Computed values

Crystal, Symmetry, Theory, X-ray linear dichroism (XLD) at the beryllium K edge [Mb], E_CBM − E_peak for the first Be K-edge XANES peak (BSE) [eV]
BeNF7, Cmc21, BSE on r²SCAN, 14.300, -3.8